According to r²SCAN+rVV10, triclinic C32H32CuN2O10 (space group P-1) has an E_hull of 163 meV atom⁻¹, a cohesive energy of the solid of 5.04 eV/atom and a density of 1.57 g/cm³.

According to r2SCAN, tetragonal Au2Ta (space group I4/mmm) has a compression modulus of 182 GPa.

According to r²SCAN+rVV10, amorphous Ge50Se24Te17S9 (remark: a learned potential made the glass) has a density of 4.88 g/cm³.

According to r2SCAN, trigonal HgLiP2Sn2 (space group P-3m1) has an atomic volume of 23 Å³/atom.

According to PBEsol, the (10-10) surface of WMo3N4 (space group P63mc) has a surface energy of 2.1 J/m^2.

According to r2SCAN, triclinic lithium tantalate (space group P-1) (temperature: 300 K) has a lattice thermal conductivity of 5.6 W m⁻¹ K⁻¹, a phonon thermal conductivity of the isotopically pure crystal of 5.6 W m⁻¹ K⁻¹, a lattice thermal conductivity at a crystallite size of 100 nm of 3.9 W m⁻¹ K⁻¹, a thermal diffusivity of the lattice of 2.2 mm²/s, an isochoric heat capacity per unit volume of 2.51 MJ/(m³ K) and a Cv-weighted anharmonic phonon linewidth as % of frequency of 3.9. When LiTaO3 (R3c) is measured, the thermal conductivity is 4.4 W/(m K) (298 K).

According to PBEsol, AlN (space group Fm-3m) (+1.2% biaxial strain in the (001) plane) has an energy relative to the unstrained structure of 3.438 meV atom⁻¹ and a ⟨σ∥⟩ (tension positive) of 5.553 GPa.

According to r2SCAN, monoclinic calcium dialuminate (space group C2/c) has an rms displacement of O along the a axis at 298 K of 0.090 Å, an rms displacement of O along the b axis at 298 K of 0.085 Å and an rms vibrational amplitude of oxygen in the c direction at 298 K of 0.085 Å.

At the r²SCAN+U shifted to the HSE06 gap level, monoclinic Mo2O13P3 (space group P2_1/c) shows a refractive index along the c axis at 589 nm of 1.94, a refractive index along the b axis at 589 nm of 1.99 and a refractive index n at 589 nm for polarisation normal to (100) of 2.06.

At the HSE06 level, the (01-12) surface of trigonal SSeZn2 (space group P3m1) (outermost layer a half layer of Zn, subsurface Se, from the bulk band edges) shows a CBM depth below vacuum of 3.8 eV.

At the r²SCAN + SOC level, Ti3SnO7 (space group P21/m) shows an intrinsic Seebeck coefficient along the direction of highest electrical conductivity at 900 K of 128 μV K⁻¹ and a thermoelectric power of the undoped crystal along its least conducting principal axis at 900 K of -427 μV K⁻¹.

According to HSE06, molybdenum-site scandium (site 3 of 3) in trigonal Mo3S7TeTi (space group P3m1) (1-in-9 replacement) has a M_tot per cell of 2.426 μB and a max. atomic spin moment ms of 0.500 μB.

At the r²SCAN+rVV10 level, K2PdTe2 (space group Immm) shows a CBM effective mass of 0.43 m0.

According to r2SCAN, triclinic O7S2Zn2 (space group P-1) (temperature: 300 K) has a phonon thermal conductivity along the a axis of 1.3 W m⁻¹ K⁻¹, a lattice thermal conductivity κl in the b direction of 1.7 W m⁻¹ K⁻¹ and a κL along c of 2.0 W m⁻¹ K⁻¹.

At the r²SCAN+rVV10 level, hexagonal LaBr3 (space group P63/m) (at 600 K) shows a phonon thermal conductivity along the a axis of 0.74 W m⁻¹ K⁻¹, a lattice thermal conductivity κl in the b direction of 0.74 W m⁻¹ K⁻¹ and a κL along c of 1.4 W m⁻¹ K⁻¹.

According to r²SCAN+rVV10, the (102) surface of MgCdTe2 (space group I-42d) (ending in MgCdTe2 over MgCdTe2) has a surface relaxation Δz of the outer Te atoms (relative to the slab center, outward positive) of 0.21 Å, a surface relaxation Δz of the outer Cd atoms (relative to the slab center, outward positive) of -0.59 Å and a surface relaxation Δz of the outer Mg atoms (relative to the slab center, outward positive) of -0.53 Å.

According to r2SCAN, hexagonal In3Sr (space group P6_3/mmc) has a formation enthalpy of -0.4 eV/atom.

According to N12-SX, triclinic F6MnSn (space group P-1) (constrained to the CuSnF6 lattice) has a magnetic moment of 0.6 μB per atom.

According to N12, rhombohedral AlAu2GaO4 (space group R-3m) has a theoretical band-gap energy of 0.5 eV.

At the r2SCAN level, chalcopyrite zinc germanium arsenide (space group I-42d) shows a bandgap temperature coefficient dE_g/dT at 300 K of -0.33 meV/K, an energy gap shift due to zero-point motion of -53 meV, a ΔEg at 300 K relative to the static-lattice gap of -121 meV, a thermal shift of the energy gap on going from 0 to 300 K of -68 meV and an average electronic dielectric constant of 13.60.

According to PET-OMAD-S (machine-learned potential), tetragonal Ta2Ti5 (space group I4/mmm) has an atomic volume of 17 Å³/atom.

According to r2SCAN, tetragonal IrV7 (space group I4/mmm) has an interband contribution to ε2 at 0.5 eV of 112, an interband contribution to ε2 at 0.75 eV of 68, an interband contribution to ε2 at 1 eV of 45, an interband contribution to ε2 at 1.25 eV of 38, an interband contribution to ε2 at 1.5 eV of 35 and an interband contribution to ε2 at 2 eV of 30.

At the HSE06 + SOC level, holes in HfGeTe (space group P4/nmm) shows a maximum power factor per unit relaxation time (PF/τ) at 900 K of 2.3 ×10¹⁰ W/(m K² s).

At the HSE06 level, monoclinic Li3Pu2S6Y (space group C2/m) shows a theoretical smallest valence-to-conduction band separation at the same k-point of 2.49 eV.